First-principles data

α-BiClO₃Se; DFT-r2SCAN; strongest Raman line 194 cm-1; strongest Raman line percent of area 19; strongest Raman line efficiency 350 ×10⁻⁹ per cm per sr; total Raman efficiency 1900 ×10⁻⁹ per cm per sr; mean electronic permittivity 4.08
CdBeTe2 (space group Cm); r2SCAN+rVV10 and r2SCAN; strongest Raman line 56 cm-1; strongest Raman line percent of area 32; strongest Raman line efficiency 1200 ×10⁻⁹ per cm per sr; total Raman efficiency 3800 ×10⁻⁹ per cm per sr; mean electronic permittivity 7.35